First-principles data

Mn₂ZnAs₂ [No. 137] by DFT-r2SCAN -> lead of parallel spins over the best other order -425 meV per magnetic atom
LiPuO₂ [No. 14] by DFT-r2SCAN -> energy above hull 39 meV/atom, cohesive energy 5.48 eV/atom, density 8.21 g/cm³, formation energy with spin-orbit coupling -2.834 eV/atom